First-principles data

Within r2SCAN, V₂W₅Cr (space group Pbam) is found to have a density of states at the Fermi energy including spin-orbit interaction of 0.38 per eV per atom and a spin-orbit-corrected cohesive energy E_coh of 6.35 eV/atom.